Computed values

compound	space group	method	remark	result
Ta2Mn3Sn	No. 194	r2SCAN meta-GGA	-	cell volume V 190.1 Å³; number of atoms in the cell 12; volume per atom 15.84 Å³
Ti4TaAg3	No. 123	r2SCAN meta-GGA	-	unit-cell volume (Z = 1) 137.0 Å³; volume per atom 17.13 Å³
YAlTeO6	P312	r2SCAN meta-GGA	-	volume of the unit cell 106.7 Å³; number of atoms in the cell 9
LaPt2Cd2	I4/mmm	DFT (PBEsol)	-	volume of the unit cell (10 atoms) 213.1 Å³; volume per atom 21.31 Å³
Al2Ga2N3As	P3m1	PET-OMat-S (machine-learned potential)	-	conventional cell volume 109.3 Å³; number of formula units Z 1
ScZr	No. 59	r2SCAN meta-GGA	-	unit cell volume 95.88 Å³; number of atoms in the cell 4
Zr3Pt2NiGe3	No. 156	HSE06 hybrid DFT	-	unit-cell volume 166.7 Å³; number of atoms in the cell 9
Zn2ScIn3O8	R-3m	DFT-LDA	-	unit-cell volume (hexagonal axes, 42 atoms) 512.6 Å³; volume per atom 12.21 Å³
PbGe3	No. 115	SevenNet-l3i5 (machine-learned potential)	-	cell volume (Z = 1) 113.3 Å³
ZrTi3N4	No. 221	r2SCAN+rVV10	-	volume of the unit cell 81.52 Å³; number of formula units Z 1
vanadium trioxide (V2O3)	No. 2	r2SCAN+U	-	volume of the conventional unit cell (20 atoms) 280.2 Å³
CaGe2O5	Pbam	HSE06 hybrid DFT	-	unit-cell volume 347.5 Å³; number of formula units Z 4; volume per atom 10.86 Å³
Sr2MgMoO6	I4/m	r2SCAN+D3(BJ)	-	unit-cell volume 243.3 Å³; number of formula units Z 2
B33 HfPt	No. 63	r2SCAN meta-GGA	-	unit cell volume (8 atoms) 149.3 Å³
Ba3MoO6	C2/m	vdW-DF3-opt1	-	volume of the conventional unit cell 334.6 Å³; number of formula units Z 2; volume per atom 16.73 Å³
CuGaCl4	No. 112	r2SCAN meta-GGA	-	volume of the unit cell (Z = 2) 299.0 Å³; volume per atom 24.92 Å³
Cd3Al2Te6	R3	DFT (PBEsol)	-	unit cell volume (hexagonal axes) 1096 Å³; number of atoms in the cell 33
Ga2AlAs3	No. 8	GFN1-xTB (tight binding)	-	unit cell volume (Z = 2) 278.5 Å³
Ba2Sr2IrS6	No. 155	DFT (PBEsol)	-	unit-cell volume (hexagonal axes) 1617 Å³; number of atoms in the cell 66
CoMn	No. 166	DFT (PBEsol)	doubtful	cell volume (hexagonal axes) 60.34 Å³; number of atoms in the cell 6
La2CuP2O	No. 12	MACE-MPA-0 (machine-learned potential)	-	unit-cell volume (24 atoms) 480.7 Å³; volume per atom 20.03 Å³
LaYRh2B2N2	No. 99	r2SCAN meta-GGA	-	unit cell volume 107.1 Å³; number of formula units Z 1
ordered K0.5Na0.5Bi	No. 123	r2SCAN+rVV10	-	cell volume 123.1 Å³; number of atoms in the cell 4; volume per atom 30.78 Å³
CaYNi2Al4	No. 38	r2SCAN meta-GGA	-	unit cell volume 289.3 Å³; number of atoms in the cell 16; volume per atom 18.08 Å³